Simulation summary

Task: estimate the DFT (PBEsol) result for monoclinic Hf2ZrTi6CN2 (Cm, monoclinic).
Answer: volume of the unit cell 354.6 Å³ and number of formula units Z 2

Q: What does r2SCAN meta-GGA give for monoclinic Sr2Pt2Ga (C2/m, monoclinic)?
A: The unit cell volume is 237.1 Å³ and the number of formula units Z is 2.

Task: estimate the DFT (PBE) result for orthorhombic WAl (Imma, orthorhombic).
Answer: cell volume 123.8 Å³ and number of formula units Z 4

Q: What does DFT (PBEsol) give for monoclinic TiTaO4 (P21/c, monoclinic)?
A: The cell volume is 133.4 Å³ and the number of formula units Z is 2.

Q: What does HSE06 hybrid DFT give for Sc2ZrTiAg8 (I4/mmm)?
A: The unit cell volume (24 atoms) is 443.4 Å³.

Q: What does r2SCAN meta-GGA give for Rb2Mo3O10 (C2/c)?
A: The unit cell volume is 1059 Å³ and the number of formula units Z is 4.

Task: estimate the PET-MAD-S 1.6+D3(BJ) (machine-learned potential) result for TiPt2S2Se4 (Cm).
Answer: unit cell volume (Z = 2) 374.9 Å³ and volume per atom 20.83 Å³

Task: estimate the DFT (PBEsol) result for tetragonal zirconium monohydride (ZrH) (P4/nmm, tetragonal).
Answer: cell volume V (4 atoms) 51.20 Å³

Task: estimate the r²SCAN+rVV10 result for rhombohedral CuAsCl (R-3m, rhombohedral).
Answer: cell volume (hexagonal axes, 18 atoms) 371.7 Å³

Task: estimate the r2SCAN meta-GGA result for MgZnTe2 (R-3m).
Answer: volume of the conventional unit cell (hexagonal axes) 299.9 Å³ and number of formula units Z 3

Task: estimate the r2SCAN meta-GGA result for rhombohedral Ce2Co3Al (R-3m, rhombohedral).
Answer: unit cell volume (hexagonal axes) 282.8 Å³ and number of formula units Z 3

Q: What does DFT (PBE) give for orthorhombic Hf3Ni2Si3 (Cmcm, orthorhombic)?
A: The unit cell volume is 490.0 Å³ and the number of atoms in the cell is 32.

Task: estimate the PET-OMAD-S (machine-learned potential) result for monoclinic InAl2P2As (Cm, monoclinic).
Answer: unit cell volume 273.0 Å³, number of formula units Z 2 and volume per atom 22.75 Å³

Q: What does CHGNet 0.3.0 (machine-learned potential) give for HfTiN2 (P-6m2)?
A: The conventional cell volume is 43.91 Å³ and the number of atoms in the cell is 4.

Q: What does SG4 give for rhombohedral SrThCl6 (R-3, rhombohedral)?
A: The cell volume V (hexagonal axes) is 830.6 Å³, the number of atoms in the cell is 24 and the volume per atom is 34.61 Å³.

Q: What does SCAN+rVV10 give for YAu (P21/m)?
A: The unit cell volume (4 atoms) is 92.62 Å³.